First-principles data

## skippenite (Bi₂Se₂Te), freestanding sheet, number of layers: 2
LDA results
energy of cleavage: 0.29 J m⁻²

## Cl6 Sc1 Y1 (#146), freestanding sheet, 1 layer thick
PET-OMAD-S+D3(BJ) (machine-learned potential) results
energy of cleavage: 0.24 J m⁻²